| Formula | Symmetry | Method | Result |
|---|---|---|---|
| Ag2IrF6 | P42/mnm | r²SCAN | average atomic basin volume of silver from Bader analysis 20.3 Å³; average atomic basin volume of iridium from Bader analysis 12.6 Å³; average atomic basin volume of fluorine from Bader analysis 14.5 Å³ |
| ScTi | Pbcm | r²SCAN | average atomic basin volume of scandium from Bader analysis 17.0 Å³; average atomic basin volume of titanium from Bader analysis 26.0 Å³ |
| C<sub>4</sub>H<sub>7</sub>BF<sub>2</sub>N<sub>2</sub>O<sub>2</sub> | P2<sub>1</sub>/c | r2SCAN+rVV10 | average atomic basin volume of carbon from Bader analysis 8.3 Å³; average atomic basin volume of hydrogen from Bader analysis 5.9 Å³; average atomic basin volume of boron from Bader analysis 1.1 Å³; average atomic basin volume of oxygen from Bader analysis 13.6 Å³; average atomic basin volume of nitrogen from Bader analysis 12.7 Å³; average atomic basin volume of fluorine from Bader analysis 15.8 Å³ |
| AcPbTlBr<sub>6</sub> | P4<sub>2</sub>nm | r2SCAN+rVV10 | average atomic basin volume of thallium from Bader analysis 32.4 Å³; average atomic basin volume of lead from Bader analysis 25.6 Å³; average atomic basin volume of actinium from Bader analysis 26.0 Å³; average atomic basin volume of bromine from Bader analysis 44.0 Å³ |
| As<sub>2</sub>Te<sub>2</sub>S | P-1 | r2SCAN+rVV10 | average atomic basin volume of arsenic from Bader analysis 22.9 Å³; average atomic basin volume of tellurium from Bader analysis 37.6 Å³; average atomic basin volume of sulfur from Bader analysis 26.5 Å³ |
| BiAgCaBa | F-43m | r2SCAN+rVV10 | average atomic basin volume of barium from Bader analysis 27.7 Å³; average atomic basin volume of calcium from Bader analysis 16.9 Å³; average atomic basin volume of silver from Bader analysis 35.5 Å³; average atomic basin volume of bismuth from Bader analysis 48.1 Å³ |
| Sr3W2O9 | C2/c | r²SCAN | average atomic basin volume of strontium from Bader analysis 15.8 Å³; average atomic basin volume of tungsten from Bader analysis 8.8 Å³; average atomic basin volume of oxygen from Bader analysis 12.9 Å³ |
| SnTiSb | Fddd | r²SCAN | average atomic basin volume of titanium from Bader analysis 12.0 Å³; average atomic basin volume of tin from Bader analysis 25.8 Å³; average atomic basin volume of antimony from Bader analysis 27.6 Å³ |
| InAg<sub>2</sub>Ba | P6<sub>3</sub>/mmc | r²SCAN | average atomic basin volume of barium from Bader analysis 31.3 Å³; average atomic basin volume of silver from Bader analysis 26.9 Å³; average atomic basin volume of indium from Bader analysis 30.5 Å³ |
| La4In3Ge | Pmm2 | r²SCAN | average atomic basin volume of lanthanum from Bader analysis 27.6 Å³; average atomic basin volume of indium from Bader analysis 36.2 Å³; average atomic basin volume of germanium from Bader analysis 33.9 Å³ |
| C<sub>15</sub>H<sub>18</sub>N<sub>2</sub>O<sub>3</sub> | P2<sub>1</sub> | r2SCAN+rVV10 | average atomic basin volume of carbon from Bader analysis 9.3 Å³; average atomic basin volume of hydrogen from Bader analysis 6.1 Å³; average atomic basin volume of oxygen from Bader analysis 17.6 Å³; average atomic basin volume of nitrogen from Bader analysis 13.5 Å³ |
| CaBeNbN3 | P21/m | r²SCAN | average atomic basin volume of calcium from Bader analysis 11.9 Å³; average atomic basin volume of beryllium from Bader analysis 1.4 Å³; average atomic basin volume of niobium from Bader analysis 9.8 Å³; average atomic basin volume of nitrogen from Bader analysis 15.3 Å³ |